CsLi2F3 [I4/mmm] / AFQMC / E_coh: 4.173 eV per atom
VTiCP [P-6m2, hexagonal] / DFT-r2SCAN / ρλ product along the least favorable axis: 35.0 ×10⁻¹⁶ Ω m²
WC-type TaN(11-20) surface, thickness t = 5.9 Å / r2SCAN+rVV10 (remark: doubtful: it includes the strain energy of another functional's geometry) / E_surf: 3.68 J/m²
barium zinc silicide BaZnSi [P6_3/mmc, hexagonal], p-type carriers / HSE06 + spin-orbit coupling / Seebeck coefficient α for a doping density of 1e+19/cm³ at 900 K: 0 μV K⁻¹ / Seebeck coefficient α for a doping density of 1e+21/cm³ at 900 K: 24 μV K⁻¹
CaSn2Bi2 [R-3m] / r2SCAN+rVV10 / V_zz(Bi): -11.3 ×10²¹ V/m² / bismuth electric field gradient (EFG) asymmetry parameter: 0.00 / absolute value of the nuclear quadrupole coupling constant of bismuth: 116 MHz / highest pure quadrupole resonance frequency of bismuth: 19.3 MHz
AlN, Zn migration by the vacancy mechanism, wurtzite, on Al's site, paired with a vacancy of Al, charge -4 / DFT-r2SCAN (remark: The guest and the vacancy have formal charges of one sign, so they may repel, and be kept together only by the definition; this method missed its lab check) / energy barrier for diffusion within the (0 0 1) plane: 2.38 eV
SnTi3Sc2Na2O12 [R3, rhombohedral] / DFT-r2SCAN / theoretical bandgap: 3.38 eV
strontium nickel germanide SrNi2Ge [P6_3/mmc, hexagonal] / PBEsol+DMFT / maximum PM-phase persistent d-shell moment: 0.059 μ_B / maximum equal-time d-shell moment: 0.943 μ_B / m*/m_band: 1.258
Li8NaNSe3 [Pm-3m, cubic] / DFT-r2SCAN / n-type DOS effective mass: 0.59 mₑ / effective DOS N_c (T = 300 K): 1.2e+19 cm⁻³ / splitting between the lowest and second-lowest conduction bands: 0.00 eV / effective mass (holes): 1.4 mₑ / effective hole mass for density of states calculations: 4.3 mₑ / effective density of states for holes at T = 300 K: 2.2e+20 cm⁻³
cadmium bromide CdBr2, two-dimensional (2D) nanosheet, in-plane uniaxial ε = -1%, ⊥ shortest lattice translation / BLYP / E(ε) − E(0): 0.468 meV/atom / uniaxial stress (tension positive): -0.199 N/m
cesium lanthanum terbium sulfide Cs3La2TbS6 [C2/m, monoclinic] / r2SCAN+rVV10 / effective electron mass in the b direction: 0.53 mₑ / electron mass 8° off the a-axis: 0.54 mₑ / conduction-band effective mass at 8° from the normal to the (001) plane: 0.60 mₑ
cesium gold iodide CsAuI6 [P-1, triclinic] / r2SCAN+rVV10 / effective mass of electrons: 1.20 mₑ
ordered CuHgInTe1.5S1.5 [P1, triclinic] / DFT-PBEsol / G_H: 19.40 GPa / modulus of elasticity (Hill average): 52.16 GPa / highest zone-center phonon frequency of the computed cell: 298.0 1/cm / mixing enthalpy with respect to Cm CuHgInTe3 and Cm CuHgInS3: 23.88 meV/atom / Poisson's ratio (Voigt–Reuss–Hill average): 0.344 / polycrystalline longitudinal elastic wave velocity v_l: 3.556 km/s
Ti-Fe-Rh-Pt compound TiFeRhPt [I-4m2, tetragonal] / DFT-r2SCAN / intensity reflection coefficient at 450 nm: 56 % / intensity reflection coefficient at 550 nm: 62 % / intensity reflection coefficient at 633 nm: 60 % / intensity reflection coefficient at 650 nm: 60 %
FeRbSi3O8 [P-1, triclinic] / r2SCAN+U / m_h* (3° from c): 5.0 mₑ / m*_h (20° off [1−10]): 18 mₑ / effective mass of holes at 14° to the ac-plane normal: 44 mₑ
mercury manganese fluoride HgMnF6 [C2/m, monoclinic] / HSE06+D3(BJ) (remark: doubtful: the cells may be in different spin or electronic states, so their differences needn't come from the stated change) / theoretical bandgap: 4.40 eV
CsAgO [I4/mmm], Ag vacancy, in the growth that favours it most / r2SCAN+rVV10 with HSE06 band edges / formation energy (charge +1, Fermi level at VBM): 0.88 eV / formation energy (charge 0, Fermi level at VBM): 1.29 eV / formation energy (charge -1, Fermi level at VBM): 2.46 eV
Pd2SrAsH [Cmcm, orthorhombic] / DFT-r2SCAN / average Bader charge of Sr: 1.43 e / average Bader charge of Pd: -0.35 e / average Bader charge of As: -0.37 e / average Bader charge of H: -0.36 e
ordered Cs1.5K0.5MgCl4 [P-3m1, trigonal] / r2SCAN+rVV10 / V_zz(K): -1.60 ×10²¹ V/m² / potassium electric field gradient (EFG) asymmetry parameter: 0.00 / absolute value of the nuclear quadrupole coupling constant of potassium: 2.33 MHz / highest pure quadrupole resonance frequency of potassium: 1.16 MHz / V_zz(Mg): -1.18 ×10²¹ V/m² / magnesium electric field gradient (EFG) asymmetry parameter: 0.00
KMgSbCl6 [P312] / r2SCAN+D3(BJ)-ATM / formation energy from the elements: -1.72 eV per atom
monoclinic SiAs, at p = 1.5 GPa / rVV10 / frequency of the lowest Γ-point optical mode (negative values denote imaginary frequencies): 67.74 1/cm
Fm-3m K2O(110) on F-43m HfPdSn(110) / r2SCAN+rVV10 / work of separation (WoS): 2.47 J/m² / d_min (film–substrate): 1.96 Å / interface dipole: -4.76 eV
palladium platinum selenide PdPt3Se8 [R-3m, rhombohedral], p-type carriers / HSE06 + spin-orbit coupling / Seebeck coefficient α for a doping density of 1e+18/cm³ at 300 K: -78 μV K⁻¹ / Seebeck coefficient α for a doping density of 1e+19/cm³ at 300 K: 49 μV K⁻¹ / Seebeck coefficient α for a doping density of 1e+20/cm³ at 300 K: 139 μV K⁻¹ / Seebeck coefficient α for a doping density of 1e+21/cm³ at 300 K: 32 μV K⁻¹
thorium bismuth nitride Th3Bi2N2 [C2/m, monoclinic] / r2SCAN+rVV10 / Th 6d PDOS at E_F (states/eV/Th atom): 0.024 / Th 5f PDOS at E_F (states/eV/Th atom): 0.012 / Bi 6s PDOS at E_F (states/eV/Bi atom): 0.00 / Bi 6p PDOS at E_F (states/eV/Bi atom): 0.033 / N 2p PDOS at E_F (states/eV/N atom): 0.001
bismuth indium sulfide BiInS2 [C2/m, monoclinic] / r2SCAN+rVV10 / In–S nearest-neighbor distance: 2.55 Å / Bi–S nearest-neighbor distance: 2.70 Å
tantalum nickel carbide Ta4Ni2C [Fd-3m, cubic], (211) surface plane, nonmagnetic calculation / DFT-r2SCAN / E_surf: 3.11 J/m²
Sc-Cr-Al compound ScCr4Al8 [I4/mmm, tetragonal] / DFT-r2SCAN / mean-field estimate of the ordering temperature: 2720 K / Curie–Weiss θ: -1410 K / magnon bandwidth: 612 meV / maximum magnon velocity: 140 km/s
thallium silver sulfide TlAgS [Pnma, orthorhombic], (100) surface plane, top layer a half-occupied layer of Tl, then S / DFT-r2SCAN / vertical relaxation of surface thallium (negative towards the centre of the slab): -0.42 Å
Ta10Ge6C [P-31m, trigonal] / DFT-r2SCAN / G-modulus: 113 GPa / modulus of elasticity in tension: 290 GPa / negative ratio of transverse to axial strain: 0.28 / crystallographic density D_x: 14.1 g/cc / bulk modulus −V(∂P/∂V): 219 GPa / universal anisotropic index: 0.11
SrCO3 (100)/CdP2 (100) interface / r2SCAN+rVV10 / work of separation (WoS): 0.45 J/m² / d_min (film–substrate): 2.30 Å / interface dipole: -0.54 eV
calcium manganese chloride CaMnCl6 [C2, monoclinic] / r2SCAN + spin-orbit coupling / spin magnetization μ₀M: 0.17 T
MnSiO3 [Pbcn, orthorhombic], evaluated at temperature T = 600 K / r2SCAN+U / frequency ω at which the normalized cumulative κ_L of 100 nm grains reaches 50%: 172 1/cm / frequency ω at which the normalized cumulative κ_L of 100 nm grains reaches 90%: 686 1/cm